compound	space group	method	computed Eg [eV]
Co3CuNi2	P3m1, No. 156	MGGAC	0.00